- Pb4Cd2Se3STe2 in Cm, No. 8: PBEsol volume of the conventional unit cell 656.7 Å³, number of atoms in the cell 24
- ordered Hf0.5Ti0.5O2 in I-4m2, No. 119: r2SCAN volume of the conventional unit cell (12 atoms) 151.8 Å³
- HfMoO5 in I4mm, No. 107: PBE volume of the conventional unit cell (Z = 2) 272.9 Å³
- TiRe4OsN2 in P-6m2: PBEsol volume of the conventional unit cell 95.44 Å³, number of atoms in the cell 8